Computed values

## Mg2HgZn2Se5 in R3m
AM05 results
ΔHf: -0.8 eV atom⁻¹

## Ba2IrPdGa6 in R-3m
r2SCAN meta-GGA results
ΔHf: -0.6 eV atom⁻¹

## Mg3InN in Pm-3m
LAK results
ΔHf: -0.4 eV atom⁻¹

## KIO4 in I41/a
r²SCANh results
ΔHf: -0.7 eV atom⁻¹
experiment: formation enthalpy = -467.2 kJ/mol (298 K)

## Fe2CoMn3 in P2/m
PET-OMat-S (machine-learned potential) results
remark: not the ground state
ΔHf: 0.0 eV atom⁻¹

## Li4AgCu in Amm2
PET-MAD-S 1.6 (machine-learned potential) results
ΔHf: 0.0 eV atom⁻¹

## chalcopyrite CdGeAs2 in I-42d
r2SCAN meta-GGA results
ΔHf: -0.2 eV atom⁻¹
experiment: formation enthalpy = -64.8 kJ/mol

## InGa6P4Sb3 in Cm
BEEF-vdW results
remark: doubtful: it includes the strain energy of another functional's geometry
ΔHf: -0.2 eV atom⁻¹

## CuInSe2 in P-4m2
MS2 results
ΔHf: -0.4 eV atom⁻¹
experiment: CuInSe2 (I-42d): formation enthalpy = -200 kJ/mol

## 1T-SiTe2 in P-3m1
rev-vdW-DF2 results
ΔHf: 0.1 eV atom⁻¹

## yttrium indium oxide (YInO3) in P63/mmc
r2SCAN meta-GGA results
ΔHf: -2.8 eV atom⁻¹

## Al3YC3 in R-3m, random alloy
r2SCAN meta-GGA results
remark: The cell didn't keep the structure that is given, since its atoms moved up to 1.2 Å from their sites, so its values are those of a distorted form
ΔHf: -0.1 eV atom⁻¹

## Ag8MnSe6 in Pmn21
r2SCAN meta-GGA results
ΔHf: -0.2 eV atom⁻¹

## Hg4MnIn2Te8 in I-4m2
r²SCAN+rVV10 results
ΔHf: -0.3 eV atom⁻¹

## YAsS2 in Cm
DFT-LDA results
remark: doubtful: it includes the strain energy of another functional's geometry
ΔHf: -1.4 eV atom⁻¹

## La8Ga16O35Se in C2
r²SCANh results
ΔHf: -2.6 eV atom⁻¹